orthorhombic Hf$_{6}$TeSe$_{3}$ (space group Amm2), at the lattice parameters of Ti$_{6}$TeSe$_{3}$ by r2SCAN+rVV10 -> lowest ω$_{opt}$(Γ) (< 0 if imaginary) 81.13 cm⁻¹
VP4O12 (space group C2/c) by HSE06 -> computed bandgap 2.75 eV
ThNI (space group P4/nmm), at 600 K by r2SCAN+rVV10 -> third-order anharmonic force in classically sampled thermal configurations as a percent of the harmonic force 17, 4ph percentage of the scattering rate of heat-carrying modes 19, off-diagonal contribution to lattice thermal conductivity in percent 2
tetragonal InGaP$_{2}$(112) [zincblende (110)]/orthorhombic calcium titanate (010) heterojunction, coincidence cell 3 by r2SCAN+rVV10 with HSE06 band edges -> valence band offset E$_{v}$(InGaP$_{2}$) − E$_{v}$(CaTiO$_{3}$) 3.05 eV, conduction band offset E$_{c}$(InGaP$_{2}$) − E$_{c}$(CaTiO$_{3}$) 0.906 eV
trigonal ThSnI$_{6}$ (space group P$\bar{3}$1c), T/K = 300 by r2SCAN+rVV10 -> 50% thermal conductivity accumulation frequency 21 cm⁻¹, 90% thermal conductivity accumulation frequency 106 cm⁻¹
triclinic LiMoO$_{2}$ (space group P$\bar{1}$), temperature: 900, bands: hse06, carriers: electrons, doping: 19 by strained cells' levels (r2SCAN, without spin-orbit coupling) -> conduction-band deformation potential 2.6 eV
Fm-3m BaO(100) on I4/mmm BaO2(001) by r2SCAN+rVV10 -> ideal work of separation 0.879 J/m2, shortest interatomic distance across the interface 2.55 Å, interfacial dipole -0.873 eV
tetragonal BeGa$_{2}$S$_{4}$ (space group I$\bar{4}$2m) by r2SCAN -> effective mass of electrons 0.28 m0
hexagonal LaIr$_{3}$B$_{2}$ (space group P6/mmm), 193Ir Mössbauer spectrum by r2SCAN -> δ(Ir) relative to metallic Ir 0.02 mm/s
rhombohedral Pd$_{8}$Sb$_{3}$ (space group R$\bar{3}$c) by r2SCAN -> elastic constant C$_{11}$ 207 GPa, elastic constant C$_{12}$ 134 GPa, elastic constant C$_{13}$ 115 GPa, elastic constant C$_{33}$ 183 GPa, elastic constant C$_{44}$ 33.3 GPa, elastic constant C$_{14}$ 8.7 GPa
Th2Pt3CuAl4 (space group P-4m2) by r2SCAN -> total magnetic moment per atom 0.03 μ_B/atom
YMgNi2Ge2 (space group P-3m1) by r2SCAN -> free-carrier plasma energy without interband screening 5.21 eV, lowest unscreened intraband plasma energy over electric-field directions 3.98 eV, lowest volume plasmon energy E$_{p}$ 16.25 eV, −Re(ε)/Im(ε) at a wavelength of 633 nm 0.14, solar-weighted absorptance of an optically thick sample 45 %, visible light transmission (VLT) through a 10 nm film 41 %
monoclinic Ba$_{2}$Hf$_{3}$O$_{8}$ (space group C2/m) by r2SCAN -> frequency of the strongest IR mode 271 cm⁻¹, integrated intensity of the strongest infrared absorption band 2272 km/mol, ΣI_IR 11115 km/mol, highest polar longitudinal optical phonon frequency 643 cm⁻¹
Al$_{3.733}$Sb$_{0.267}$C$_{3}$ (space group R$\bar{3}$m), chemically disordered alloy by r2SCAN -> average volume per atom 11.9 Å^3/atom
CdZnSeS (space group R3m) by Boltzmann equation in r2SCAN+rVV10 -> off-diagonal fraction κ$_{OD}$/κ$_{L}$ at 300 K (BTE, r2SCAN) 2.00 %, anisotropy factor κ$_{lat}$(max)/κ$_{lat}$(min) at T = 300 K from the BTE with the r2SCAN meta-GGA 1.06, smallest principal value of the lattice thermal conductivity tensor at 300 K from the Boltzmann transport equation with r²SCAN 5.04 W/m-K, mean ratio of phonon line width to phonon frequency at 300 K (DFT-BTE, r2SCAN) 3.10 %, mean phonon thermal conductivity κ$_{ph}$ at 300 K calculated using r2SCAN with van der Waals corrections 5.1 W/m-K
cubic GeSi$_{7}$ (311) surface (space group P$\bar{4}$3m) by HSE06, as a correction to r2SCAN+rVV10 -> surface IP (HSE06) 5.14 eV, surface HSE06 electron affinity 4.18 eV